| compound | method | remark | result |
|---|---|---|---|
| amorphous HfO2 covered by Cr3Ir | r2SCAN with HSE06 band edges | a learned potential made the glass; doubtful | Schottky barrier to the valence band 3.79 eV |
| amorphous ZrO2 covered by BaCu | r2SCAN with HSE06 band edges | a learned potential made the glass; doubtful | Schottky barrier to the valence band 4.344 eV |
| Fm-3m Ca(110) on Cmc21 Bi2SiO5(110) | r2SCAN+rVV10 with HSE06 band edges | this method failed a lab check: a barrier's change between two metals on one substrate | Schottky barrier to the valence band 3.44 eV |
| amorphous Al2O3/GaP(100) interface | r2SCAN with hybrid band edges | a learned potential made the glass; this method failed its lab check | valence band step from Al2O3 to GaP 3.39 eV; internal photoemission barrier 3.72 eV |
| amorphous Al2O3 covered by AlHf | r2SCAN with HSE06 band edges | a learned potential made the glass; doubtful | Schottky barrier to the valence band 4.619 eV |
| amorphous Y0.6Si0.4O1.7 on GaN | r2SCAN with hybrid band edges | a learned potential made the glass | valence band step from Y0.6Si0.4O1.7 to GaN 1.338 eV |
| crystalline Ti on amorphous HfSiO4 with 2 O/nm² between them | r2SCAN with HSE06 band edges | a learned potential made the glass; doubtful | Schottky barrier to the valence band 4.956 eV |
| amorphous Al2O3 covered by largely disordered AlNi, interfacial oxygen 7 nm⁻² | r2SCAN with HSE06 band edges | a learned potential made the glass; doubtful | Schottky barrier to the valence band 3.944 eV |
| crystalline MoYC2 on amorphous Al2O3 with 4.5 O/nm² between them | r2SCAN with HSE06 band edges | a learned potential made the glass; doubtful | Schottky barrier to the valence band 4.458 eV |
| crystalline Mo3Tl on amorphous ZrO2 with 2 O/nm² between them | r2SCAN with HSE06 band edges | a learned potential made the glass; doubtful | Schottky barrier to the valence band 3.681 eV |
| amorphous HfO2 covered by BiW | r2SCAN with HSE06 band edges | a learned potential made the glass; doubtful | Schottky barrier to the valence band 3.678 eV |
| amorphous Si0.8Al0.2O1.63N0.18/GaN interface | r2SCAN with hybrid band edges | a learned potential made the glass | valence band step from Si0.8Al0.2O1.63N0.18 to GaN 1.082 eV |
| MoTi on amorphous HfO2 | r2SCAN with HSE06 band edges | a learned potential made the glass; doubtful | Schottky barrier to the valence band 4.18 eV |
| BiInO3(100) covered by TaSi2(10-10) | r2SCAN+rVV10 with HSE06 band edges | this method failed a lab check: a barrier's change between two metals on one substrate | Schottky barrier to the valence band 2.63 eV |
| amorphous Al2O3 covered by HfTi | r2SCAN with HSE06 band edges | a learned potential made the glass; doubtful | Schottky barrier to the valence band 4.579 eV |
| amorphous SiO2 covered by Co3Mo | r2SCAN with HSE06 band edges | a learned potential made the glass; doubtful | Schottky barrier to the valence band 5.08 eV |